Calculated properties

Ca3Pd2Pt7 (R-3m) by DFT-r2SCAN (remark: metallic, and in good metals electrons carry most of the heat) -> K/G 2.44, longitudinal sound velocity 4.34 km s⁻¹, v_t 2.23 km s⁻¹, average acoustic velocity 2.50 km s⁻¹, characteristic Debye temperature Θ 282 K, minimum phonon thermal conductivity 0.70 W m-1 K-1
Ce2OsRhAs2O2 (P-4m2, tetragonal) by DFT-r2SCAN -> atomisation energy per atom 6.14 eV/atom, volumetric mass density 9.04 g/cm3, energy of formation including the spin-orbit interaction -2.014 eV/atom
CoAsS (Pmn21, orthorhombic), 300 K by DFT-r2SCAN -> lattice thermal conductivity 39 W m-1 K-1, κ_lat without phonon-isotope scattering 40 W m-1 K-1, lattice contribution to the thermal conductivity with 100 nm grains 20 W m-1 K-1, phononic thermal diffusivity 16 mm²/s, ρc_v 2.45 MJ/(m³ K), heat-capacity-weighted anharmonic phonon linewidth as a percentage of frequency 0.22
In3GaAlAs5 (Cm) by PBE0 -> calculated bandgap energy 1.5 eV